Computed values

DFT-r2SCAN run on orthorhombic Ga1 Sc3 Si2 Te1 Zr1 in Cmcm, no. 63 finished: magnetic moment = 0.00 μB per formula unit
DFT-r2SCAN run on tetragonal N12 W4 Zr3 in P4/nbm, no. 125 finished: magnetic moment per formula unit = 0.00 μB
DFT-PBEsol run on tetragonal Cs3 Fe1 O4 in I4/mmm, no. 139 (remark: another spin order may be lower) finished: total spin moment per formula unit = 5.00 μB
DFT-r2SCAN run on hexagonal Co1 Lu2 Si3 in P6/mmm, no. 191 finished: total magnetic moment per formula unit = 0.00 μ_B
mBEEF run on orthorhombic Cu2 Mn1 Pd4 Pt2 in Imm2, no. 44 (remark: another spin order may be lower) finished: M_tot = 4.56 μB per formula unit
r2SCAN+rVV10 run on trigonal Bi1 F1 Po1 in P-3m1, no. 164 finished: net magnetic moment = 0.00 μB per formula unit
DFT-r2SCAN run on trigonal Ni2 Pt1 in P-3m1, no. 164 (remark: another spin order may be lower) finished: total spin moment = 1.81 μB/formula unit
RPBE run on orthorhombic Fe2 Ni1 Pt1 in Pmmm, no. 47 finished: total spin moment per formula unit = 6.85 μB
DFT-PBE run on tetragonal Ba1 Mg1 Te2 in I4/mcm, no. 140 finished: total spin moment = 0.00 μB per formula unit
r2SCAN+U run on rhombohedral Al2 Fe1 Ga1 O6 in R3, no. 146 finished: total magnetic moment per formula unit = 0.00 μ_B
rVV10 run on Heusler Pd2HfGa finished: magnetic moment = 0.00 μB/formula unit
DFT-r2SCAN run on tetragonal In1 Ir1 O6 Ti1 in P42nm, no. 102 finished: total spin moment per formula unit = 0.00 μB
DFT-r2SCAN run on tetragonal Fe1 Ni4 Pd4 in I4/mmm, no. 139 (remark: another spin order may be lower) finished: net moment per formula unit = 7.64 μB
DFT-r2SCAN run on RhTl2 in I4/mcm finished: magnetic moment = 0.00 μB/formula unit
DFT (LDA) run on monoclinic Co1 Ru1 Si2 in P21, no. 4 finished: magnetic moment = 0.00 μB/formula unit
r2SCAN+rVV10 run on cubic Br6 Cs2 Fe1 Na1 in Fm-3m, no. 225 finished: magnetic moment = 0.00 μB per formula unit
r2SCAN+rVV10 run on cubic Cu3 K1 S2 in Fd-3m, no. 227 finished: magnetic moment = 0.00 μB per formula unit
DFT-r2SCAN run on Nb2CoB2 in P4/mbm finished: net magnetic moment = 2.0 μB/formula unit
r2SCAN+rVV10 run on trigonal Be3 Cr1 H1 O5 in P-3m1, no. 164 finished: magnetic moment = 0.00 μB/formula unit
DFT-PBE run on BeB in R-3m finished: total magnetic moment = 0.00 μB/formula unit
r2SCAN+rVV10 run on rock-salt barium telluride in Fm-3m, no. 225 finished: net magnetic moment = 0.00 μB per formula unit
r2SCAN+rVV10 run on monoclinic Au1 Cu1 Se1 in P21/m, no. 11 finished: total magnetic moment = 0.00 μB/formula unit
DFT-r2SCAN run on monoclinic Ac1 Mo2 O8 Rb1 in C2/m, no. 12 finished: magnetic moment = 0.00 μB/formula unit
DFT-r2SCAN run on orthorhombic Ga1 N2 Sc1 in Pmn21, no. 31 finished: M_tot = 0.00 μB per formula unit